DFT results

CuPt12Re3 in #123 was studied in PBEsol, where its cell volume equals 235.0 Å³ and its number of atoms in the cell equals 16.

Within PBEsol, LiLu2Pt in #225 is found to have a cell volume of 313.6 Å³, a number of formula units Z of 4 and a volume per atom of 19.60 Å³.

Within optB88-vdW, CdF6SrZn in #149 is found to have a cell volume of 140.6 Å³ and a number of atoms in the cell of 9.

Within MACE-MPA-0 (machine-learned potential), Al4As5BiIn2 in #156 is found to have a cell volume of 322.3 Å³, a number of formula units Z of 1 and a volume per atom of 26.86 Å³.

B19 PtTi in #51 was studied in HSE06+D3, where its cell volume (4 atoms) equals 58.52 Å³.

BaFe5O7 in #1 was studied in r2SCAN+U, where its cell volume (Z = 1) equals 168.5 Å³.

Al3BiP2 in #115 was studied in HSE06, where its cell volume (Z = 2) equals 285.7 Å³ and its volume per atom equals 23.81 Å³.

Within PBEsol, AlAs3Ga4Sb2 in #44 is found to have a cell volume of 499.7 Å³ and a number of formula units Z of 2.

Within PBE, SrTl in #221 is found to have a cell volume (2 atoms) of 70.57 Å³ and a volume per atom of 35.29 Å³.

Within PBEsol, Co5NbTi4 in #123 is found to have a cell volume (10 atoms) of 128.6 Å³.

As6GaIn5 in #157 was studied in PBEsol, where its cell volume equals 326.3 Å³, its number of atoms in the cell equals 12 and its volume per atom equals 27.19 Å³.

Within PBEsol, C2Hf3 in #160 is found to have a cell volume (hexagonal axes, 15 atoms) of 219.5 Å³.

Within rev-vdW-DF2, BaMgSc2 in #225 is found to have a cell volume (16 atoms) of 465.8 Å³ and a volume per atom of 29.11 Å³.

Within PBEsol, C2NiTb in #38 is found to have a cell volume (8 atoms) of 94.47 Å³.

Within MACE-MPA-0 (machine-learned potential), Ge2P6SiZn3 in #5 is found to have a cell volume (24 atoms) of 486.7 Å³ and a volume per atom of 20.28 Å³.

AsCuGeTe in #160 was studied in HSE12+SOC, where its cell volume (hexagonal axes) equals 294.1 Å³, its number of formula units Z equals 3 and its volume per atom equals 24.51 Å³.